Simulation summary

When Pt2AgCu4 (#160) is calculated with EAM (force field), the unit cell volume (hexagonal axes, 21 atoms) is 278.6 Å³ and the volume per atom is 13.27 Å³.
When Tl4MnFe3O8 (C2/m) is calculated with PBE+U, the unit cell volume (Z = 2) is 477.1 Å³.
We ran DFT (PBEsol) on Ga2PSb (P3m1) and found that its unit cell volume is 96.57 Å³ and its number of atoms in the cell is 4.
When ZrMoS5 (#107) is calculated with PET-OMat-S (machine-learned potential), the unit cell volume (Z = 2) is 496.8 Å³ and the volume per atom is 35.49 Å³.
We ran RPBE on BaMg2P2 (#164) and found that its unit cell volume (Z = 1) is 130.7 Å³.
We ran DFT (PBEsol) on ZrSn6 (#225) and found that its unit cell volume (Z = 4) is 730.5 Å³.
When Be6Hg2MgZn3Te12 (#8) is calculated with r2SCAN meta-GGA, the unit cell volume is 1296 Å³ and the number of atoms in the cell is 48.
When RbLiLu2O4 (#38) is calculated with r2SCANh, the unit cell volume (16 atoms) is 231.4 Å³.
When Mn2FeO4 (#227) is calculated with r2SCAN meta-GGA, the unit cell volume is 599.2 Å³ and the number of formula units Z is 8.
When Zr2SnP (#194) is calculated with PET-OMat-S (machine-learned potential), the unit cell volume (Z = 2) is 169.9 Å³ and the volume per atom is 21.24 Å³.
We ran DFT (PBEsol) on Ca4PdO6 (#167) and found that its unit cell volume (hexagonal axes) is 823.3 Å³ and its number of formula units Z is 6.
We ran LAK on YNiAl (#189) and found that its unit cell volume (9 atoms) is 168.3 Å³ and its volume per atom is 18.70 Å³.
We ran r2SCAN meta-GGA on Y4PdTl12 (#229) and found that its unit cell volume (Z = 2) is 884.7 Å³.
When NiGeWO6 (#158) is calculated with r2SCAN+U, the unit cell volume (Z = 2) is 204.5 Å³.
When orthorhombic perovskite MgTiO3 (Pnma) is calculated with HSE06 hybrid DFT, the unit cell volume (20 atoms) is 195.2 Å³.
When Y5Al2Ge (I4/mcm) is calculated with r2SCAN meta-GGA, the unit cell volume (32 atoms) is 835.5 Å³ and the volume per atom is 26.11 Å³.